Calculated properties

At the r2SCAN level, monoclinic Na2CdSSe [Cm] shows a conventional cell volume (10 atoms) of 236.8 Å³.